Computed values

* MgHf4GaC2 [P-6m2]: r²SCAN N(E$_{F}$) with SOC 0.41 per eV per atom